1. Sr2GeO4 (Pna21): r2SCAN self-trapped hole level depth 2.84 eV, self-trapping energy E_ST of a hole 1.09 eV
2. NaInSi2O6 (C2/c): r2SCAN self-trapped hole level depth 2.39 eV, self-trapping energy E_ST of a hole 0.89 eV
3. hexagonal elpasolite Cs2NaAlF6 (R-3m): r2SCAN self-trapped hole level depth 4.03 eV, self-trapping energy E_ST of a hole 1.602 eV